Computed values

PET-OMat-S (machine-learned potential) predicts that monoclinic Pb3S2Se2Sn (space group C2/m, monoclinic) has a volume of the conventional unit cell (16 atoms) of 447.8 Å³ and a volume per atom of 27.99 Å³. MACE-MPA-0 (machine-learned potential) predicts that MgZn4S5 (space group I-4m2) has a volume of the conventional unit cell of 415.6 Å³ and a number of formula units Z of 2. revTPSS predicts that cubic Laves phase Au2Pb has a volume of the unit cell of 504.7 Å³ and a number of atoms in the cell of 24. PBEsol gives orthorhombic Si2TiZr (space group Pmmn, orthorhombic) a conventional cell volume (8 atoms) of 129.5 Å³. r2SCAN gives hexagonal CaZn5 (space group P6/mmm, hexagonal) a unit cell volume of 102.0 Å³ and a number of atoms in the cell of 6. r2SCAN predicts that tetragonal Mn7Si12 (space group I4122, tetragonal) has a unit cell volume of 893.8 Å³ and a number of formula units Z of 4. r2SCAN gives trigonal BeS5Se3Zn7 (space group P3m1, trigonal) a volume of the unit cell of 320.8 Å³ and a number of atoms in the cell of 16. LDA predicts that tetragonal MnTa2Ti (space group P4/mmm, tetragonal) has a unit cell volume of 59.80 Å³, a number of atoms in the cell of 4 and a volume per atom of 14.95 Å³. LDA predicts that rock-salt RbF (space group Fm-3m) has a unit cell volume of 163.1 Å³ and a number of atoms in the cell of 8. r2SCAN predicts that rhombohedral CaLa2O6Rh (space group R-3, rhombohedral) has a unit cell volume (hexagonal axes) of 408.5 Å³, a number of atoms in the cell of 30 and a volume per atom of 13.62 Å³. PBEsol+D3(BJ) gives rhombohedral BiCsS2 (space group R3m, rhombohedral) a cell volume (hexagonal axes) of 341.7 Å³ and a number of formula units Z of 3. PET-MAD-S 1.6 (machine-learned potential) predicts that ZrRhSb (space group F-43m) has a unit cell volume of 249.5 Å³ and a number of atoms in the cell of 12. PET-MAD-S 1.6 (machine-learned potential) predicts that zinc-blende gallium(III) antimonide has a unit cell volume of 231.2 Å³ and a number of formula units Z of 4. LDA predicts that monoclinic Cs3Rb5Te4 (space group Pm, monoclinic) has a unit cell volume of 518.0 Å³, a number of formula units Z of 1 and a volume per atom of 43.17 Å³. HSE06 gives Pd6Au2Mg3Cd (space group I4mm) a unit cell volume of 389.3 Å³, a number of formula units Z of 2 and a volume per atom of 16.22 Å³. r2SCAN gives trigonal In3P2Sb (space group P3m1, trigonal) a cell volume V of 172.5 Å³ and a number of atoms in the cell of 6.